Computed values

- BOS in P1, triclinic: r2SCAN+rVV10 elastic constant C45 0.5 GPa, elastic constant C46 0.2 GPa, elastic constant C56 -3.3 GPa
- BiF6O2 in P-1, triclinic: r2SCAN+rVV10 elastic constant C24 -1.0 GPa, elastic constant C25 -1.8 GPa, elastic constant C26 -0.7 GPa, elastic constant C34 -5.4 GPa, elastic constant C35 -4.1 GPa, elastic constant C36 -0.2 GPa
- Sr2InHfO6 in P21/c: DFT (r2SCAN) elastic constant C46 -1.6 GPa
- La4NiPt2 in C2/m, monoclinic: DFT (r2SCAN) elastic constant C11 70.0 GPa, elastic constant C12 44.3 GPa, elastic constant C13 30.2 GPa, elastic constant C22 79.1 GPa, elastic constant C23 36.4 GPa, elastic constant C33 74.0 GPa